First-principles data

* Sr$_3$Cs$_4$Br$_{10}$ (space group I4/mmm): r2SCAN+rVV10 elastic stiffness constant C$_{11}$ 45.2 GPa, elastic stiffness constant C$_{12}$ 3.9 GPa, elastic stiffness constant C$_{13}$ 5.9 GPa, elastic stiffness constant C$_{33}$ 37.0 GPa, elastic stiffness constant C$_{44}$ 3.6 GPa, elastic stiffness constant C$_{66}$ 4.7 GPa
* Sn$_2$InMg (space group P4/mmm): r2SCAN meta-GGA elastic stiffness constant C$_{11}$ 60.9 GPa, elastic stiffness constant C$_{12}$ 36.9 GPa, elastic stiffness constant C$_{13}$ 41.9 GPa, elastic stiffness constant C$_{33}$ 49.4 GPa, elastic stiffness constant C$_{44}$ 12.9 GPa, elastic stiffness constant C$_{66}$ 5.3 GPa
* MnFe$_3$Cr$_2$P$_6$O$_{24}$ (space group P1): r2SCAN+U elastic stiffness constant C$_{24}$ -10.7 GPa, elastic stiffness constant C$_{25}$ -1.4 GPa, elastic stiffness constant C$_{26}$ -26.2 GPa, elastic stiffness constant C$_{34}$ -10.8 GPa, elastic stiffness constant C$_{35}$ -9.3 GPa, elastic stiffness constant C$_{36}$ -17.8 GPa
* Ir$_4$HfSc$_3$ (space group I4/mmm): r2SCAN meta-GGA (remark: elastically unstable) elastic stiffness constant C$_{11}$ 307 GPa, elastic stiffness constant C$_{12}$ 127 GPa, elastic stiffness constant C$_{13}$ 132 GPa, elastic stiffness constant C$_{33}$ 294 GPa, elastic stiffness constant C$_{44}$ 82.5 GPa, elastic stiffness constant C$_{66}$ -60.1 GPa
* IrFeNa$_2$O$_6$ (space group Cm): r2SCAN+U elastic stiffness constant C$_{11}$ 225 GPa, elastic stiffness constant C$_{12}$ 75.0 GPa, elastic stiffness constant C$_{13}$ 92.8 GPa, elastic stiffness constant C$_{22}$ 242 GPa, elastic stiffness constant C$_{23}$ 94.5 GPa, elastic stiffness constant C$_{33}$ 229 GPa
* VGa$_2$MgO$_6$ (space group P1): r2SCAN+U elastic stiffness constant C$_{11}$ 371 GPa, elastic stiffness constant C$_{12}$ 165 GPa, elastic stiffness constant C$_{13}$ 123 GPa, elastic stiffness constant C$_{22}$ 317 GPa, elastic stiffness constant C$_{23}$ 113 GPa, elastic stiffness constant C$_{33}$ 332 GPa
* W$_2$Nb$_3$Ta$_3$ (space group Pmmm): r2SCAN meta-GGA elastic stiffness constant C$_{44}$ 44.2 GPa, elastic stiffness constant C$_{55}$ 42.9 GPa, elastic stiffness constant C$_{66}$ 72.2 GPa
* Gd$_2$(C$_2$O$_4$)(HPO$_3$)$_2$·4H$_2$O (space group P$\bar{1}$): r2SCAN meta-GGA elastic stiffness constant C$_{45}$ -3.7 GPa, elastic stiffness constant C$_{46}$ 0.4 GPa, elastic stiffness constant C$_{56}$ 1.6 GPa
* Pt$_6$TiMg$_5$ (space group Immm): r2SCAN meta-GGA elastic stiffness constant C$_{11}$ 218 GPa, elastic stiffness constant C$_{12}$ 114 GPa, elastic stiffness constant C$_{13}$ 106 GPa, elastic stiffness constant C$_{22}$ 190 GPa, elastic stiffness constant C$_{23}$ 124 GPa, elastic stiffness constant C$_{33}$ 219 GPa
* Mg$_{17}$Y$_2$ (space group R$\bar{3}$m): r2SCAN meta-GGA elastic stiffness constant C$_{11}$ 85.7 GPa, elastic stiffness constant C$_{12}$ 22.8 GPa, elastic stiffness constant C$_{13}$ 17.2 GPa, elastic stiffness constant C$_{33}$ 85.5 GPa, elastic stiffness constant C$_{44}$ 29.2 GPa, elastic stiffness constant C$_{14}$ -2.3 GPa
* AgPt$_2$Y$_2$ (space group P4/mbm): r2SCAN meta-GGA elastic stiffness constant C$_{11}$ 137 GPa, elastic stiffness constant C$_{12}$ 92.0 GPa, elastic stiffness constant C$_{13}$ 86.5 GPa, elastic stiffness constant C$_{33}$ 147 GPa, elastic stiffness constant C$_{44}$ 43.5 GPa, elastic stiffness constant C$_{66}$ 43.7 GPa
* GeSbTe$_3$ (space group P2$_1$/m): r2SCAN+rVV10 elastic stiffness constant C$_{46}$ 1.3 GPa